At the PBEsol level, Li<sub>3</sub>B<sub>2</sub>O<sub>4</sub>F (C2/c, no. 15) shows a unit-cell volume (40 atoms) of 345.6 Å³.
At the r2SCAN level, CaLaV<sub>2</sub>O<sub>6</sub> (R32, no. 155) shows a cell volume V (hexagonal axes) of 340.2 Å³ and a number of formula units Z of 3.
At the LDA level, KIF (I4/mmm, no. 139) shows a unit-cell volume of 300.9 Å³ and a number of atoms in the cell of 12.
At the SevenNet-l3i5 (machine-learned potential) level, BaIn<sub>2</sub> (P6/mmm, no. 191) shows a cell volume (3 atoms) of 104.0 Å³ and a volume per atom of 34.65 Å³.
According to r2SCAN, HfZrCN (P4/mmm) has a cell volume V (4 atoms) of 49.03 Å³.
At the r2SCAN level, Pd8Si (C2/m) shows a cell volume (36 atoms) of 531.0 Å³ and a volume per atom of 14.75 Å³.
According to PET-OMat-S (machine-learned potential), PtPd<sub>2</sub>Au (C2/m, no. 12) has a unit-cell volume (Z = 2) of 127.8 Å³ and a volume per atom of 15.97 Å³.
According to PBEsol, W3TaSi8 (P2/m) has a unit cell volume (12 atoms) of 163.8 Å³ and a volume per atom of 13.65 Å³.
According to PBEsol, La<sub>4</sub>Ge<sub>2</sub>SSe (Cmmm, no. 65) has a unit-cell volume of 441.4 Å³ and a number of formula units Z of 2.
According to MACE-MPA-0 (machine-learned potential), Ru<sub>2</sub>MoSi<sub>6</sub> (I4/mmm, no. 139) has a volume of the unit cell (18 atoms) of 236.8 Å³.
At the LAK level, MgSiCo<sub>2</sub> (Fm-3m, no. 225) shows a unit-cell volume (Z = 4) of 183.2 Å³.
According to r2SCAN, TaW2 (Cmcm) has a volume of the conventional unit cell of 197.9 Å³, a number of formula units Z of 4 and a volume per atom of 16.49 Å³.
According to r2SCAN-L, MgTi<sub>5</sub> (P-6m2, no. 187) has a unit cell volume (6 atoms) of 107.4 Å³.
At the PBEsol level, Rh<sub>2</sub>CuPb (Fm-3m, no. 225) shows a unit cell volume of 241.5 Å³ and a number of formula units Z of 4.
According to r2SCAN+rVV10, Sn<sub>2</sub>P<sub>2</sub>S<sub>6</sub> (P2<sub>1</sub>/c, no. 14) has a unit cell volume of 459.2 Å³ and a number of formula units Z of 2.
At the r2SCAN level, Sc2MoAs2S2 (R3m) shows a unit-cell volume (hexagonal axes, 21 atoms) of 437.9 Å³.